Calculated properties

Formula & System & Method & Remark & Result \\
\hline
P-31m Ta2N(10-10) on R-3c Fe2O3(01-12) & - & r²SCAN+rVV10 with HSE06 band edges & this method failed a lab check: a barrier's change between two metals on one substrate & electron barrier height 1.07 eV; hole barrier height 2.37 eV \\
TiTe2–1L-ZrNCl interface & - & r²SCAN+rVV10 with HSE06 band edges & this method failed a lab check: a barrier's change between two contacts, against spectra & electron barrier height 0.375 eV; hole barrier height 2.506 eV \\
BP (001)–Cr3Ga interface & - & r²SCAN with HSE06 band edges & this method failed its lab check & electron barrier height 0.93 eV; hole barrier height 1.02 eV \\
hexagonal Hf5Ge3 (10-10)/rhombohedral MoS2 (0001) interface & - & r²SCAN+rVV10 with HSE06 band edges & this method failed a lab check: a barrier's change between two metals on one substrate & electron barrier height 0.569 eV; hole barrier height 0.842 eV \\
AuAl2 (111)–1L-SnSe interface & - & r²SCAN+rVV10 with HSE06 band edges & the sheet didn't stay whole; this method failed a lab check: a barrier's change between two contacts, against spectra & electron barrier height 0.722 eV; hole barrier height 0.823 eV \\
Si (111)–V3Rh interface & - & r²SCAN with HSE06 band edges & this method failed its lab check & electron barrier height 0.80 eV; hole barrier height 0.32 eV \\
tetragonal V3B2 (100)/rhombohedral ZnSnF6 (01-12) interface & - & r²SCAN+rVV10 with HSE06 band edges & this method failed a lab check: a barrier's change between two metals on one substrate & electron barrier height 0.235 eV; hole barrier height 6.09 eV \\
Ni substituting for Pt at the PtSi(001)/Si(001) interface & 0.84×10¹⁴ atoms/cm² & DFT-HSE06 & another sort of site lies lower; an idealized interface; the same calculation in r2SCAN failed its lab check & Schottky barrier height for electrons, φBn 0.99 eV; Schottky barrier height to p-type material, φBp 0.16 eV \\
Mo(110) on Li3PO4(010) (lithiophosphate structure) & - & r²SCAN+rVV10 with HSE06 band edges & - & electron barrier height 3.73 eV \\
fcc Au (111)/hexagonal MoTe2 (0001) interface & - & r²SCAN+rVV10 with HSE06 band edges & this method failed a lab check: a barrier's change between two metals on one substrate & electron barrier height 0.447 eV; hole barrier height 0.761 eV \\
ZnO (0001)–HfC interface & - & r²SCAN with HSE06 band edges & this method failed its lab check & electron barrier height -0.45 eV; hole barrier height 2.95 eV \\
P63/mmc AlTi4N3(0001) on P-3m1 Ba5Ta4O15(0001) & - & r²SCAN+rVV10 with HSE06 band edges & this method failed a lab check: a barrier's change between two metals on one substrate & electron barrier height 0.37 eV; hole barrier height 3.98 eV \\